| Crystal | Space group | Case | Method | Remark | Energy relative to the ferromagnetic start [meV per V atom] |
|---|---|---|---|---|---|
| HfVSnS6 | P3m1 | spin polarisation off | LDA | doubtful: it includes the strain energy of another functional's geometry | 95.14 |